Calculated properties

tetragonal BaAg2PAs (I4mm)
functional: LDA
volume of the conventional unit cell: 209.8 Å³
number of atoms in the cell: 10
volume per atom: 20.98 Å³

orthorhombic MgHgSi2As4 (Aem2)
functional: PBEsol
volume of the conventional unit cell: 760.1 Å³
number of formula units Z: 4